{"compound": "AlIn2PAs2", "space_group": "Cm", "method": "DFT (PBEsol)", "maximum phonon frequency at Γ (simulation cell) [cm⁻¹]": 406.9}